Simulation summary

Calculations on tetragonal ordered Na₀.₅Li₀.₅FeP (P4mm) with r2SCAN yield an energy above the convex hull of 19 meV per atom, an energy of cohesion of 3.65 eV per atom, a Fermi-level density of states of 0.08 per eV per atom, a band value of the electronic specific heat coefficient of 0.54 mJ/(mol K²) and a mass density of 3.55 g/cm^3.